According to HSE06 hybrid DFT, ScTi3N4 (Pm-3m) has a density of states within about 0.2 eV of the Fermi energy of 0.289 states/eV per atom.

At the r²SCAN+U level, AgCuF3 (C2/c) shows an average atomic basin volume of silver from Bader analysis of 18.1 Å^3, an average atomic basin volume of copper from Bader analysis of 8.6 Å^3 and an average atomic basin volume of fluorine from Bader analysis of 11.8 Å^3.

At the r²SCAN+rVV10 level, melt-quenched amorphous Ga₂O₃–SnO₂–In₂O₃ (35.1 mol% Ga₂O₃, 47.3 mol% SnO₂, 17.6 mol% In₂O₃) (remark: a learned potential made the glass) shows a volumetric mass density of 6.072 g/cm^3, a Young modulus of 122 GPa, an avg. CN of cations of 5.22, a mean bond length of 2.019 Å and a formation energy E_f of -1.87 eV per atom.

According to r2SCAN meta-GGA, Nb₃Ru₄Ga (R3̄m) has a total magnetic moment per atom of 0.05 μB per atom.

According to r²SCAN+rVV10 with HSE06 band edges, F-43m BP(110) on Pnma GdScO3(001), fit 2 (remark: 4f levels left out) has a valence band discontinuity ΔEv (positive if higher in the film) of 3.82 eV and a conduction band discontinuity ΔEc (positive if higher in the film) of -0.513 eV.

According to r2SCAN meta-GGA, Ta₅Zn (P4/mmm) has a volume-normalized absorption cross section of a small nanosphere in water (400–700 nm) of 15 μm²/μm³ and a volume-normalized absorption cross section of a small nanosphere in water (700–1350 nm) of 4.6 μm²/μm³.

At the DFT (PBEsol) level, MgBeSe₂ (I4̄2d) shows a bulk modulus K of 62 GPa.

According to r²SCAN+U, Rb₂UI₄Cl₂ (C2/m) has a shortest U–Cl bond length of 2.57 Å, a shortest U–I bond length of 3.05 Å and a shortest Rb–Cl bond length of 3.48 Å.

At the r²SCAN+rVV10 level, amorphous Hf58La23Si14Al5 oxynitride with 50% N (remark: a learned potential made the glass) shows a density d of 7.91 g/cm^3.

At the HSE06 hybrid DFT level, Ca₂Ag₅F₁₂ (P1̄) shows a theoretical energy gap of 1.72 eV.

According to r2SCAN meta-GGA, Nb₃V₃N (Fd3̄m) has an E_form of -0.51 eV per atom.

According to r²SCAN+rVV10, C₁₃H₁₄O₃S₂ (P2₁) has an elastic modulus c46 of 0.3 GPa.

According to HSE06 + SOC, negative charge carriers (e⁻) in ordered ZnTe₀.₇₅Se₀.₂₅ (P4̄3m) has a Seebeck coefficient (1e+18 cm⁻³ doping, 900 K) of -466 μV K⁻¹, a Seebeck coefficient (1e+19 cm⁻³ doping, 900 K) of -276 μV K⁻¹ and a Seebeck coefficient (1e+20 cm⁻³ doping, 900 K) of -120 μV K⁻¹.

At the r²SCAN with HSE06 band edges level, B on the N site (B_N) in lithium boron nitride (P2₁/c) (Wyckoff 4e, fractional coordinates (0.07, 0.56, 0.78), defect formation energy minimized over allowed chemical potentials) shows a formation energy at the VBM for charge state +2 of 2.21 eV, a formation energy at the VBM for charge state +1 of 2.27 eV, a formation energy at the VBM for charge state 0 of 3.25 eV, a formation energy at the VBM for charge state -1 of 5.83 eV and a formation energy at the VBM for charge state -2 of 9.38 eV.

According to r²SCAN shifted to the HSE06 gap, GaAsO₃ (Cm) has an E_onset (direct absorption, α = 1/μm) of 5.54 eV, a theoretical excess of the optical onset over the energy gap of 1.16 eV, an E_onset (direct absorption, α = 10/μm) of 6.27 eV, a direct contribution to the absorption coefficient at 589 nm of 0.00 per μm and a η_max of an ideal 0.5 μm thick solar cell (direct transitions only) of 0.0 %.

According to r²SCAN+rVV10, C₁₉H₁₆N₄S (P1̄) has an energy above hull (E_hull) of 228 meV atom⁻¹, a cohesive energy Ec of 5.12 eV per atom and a ρ_calc of 1.45 g/cm^3.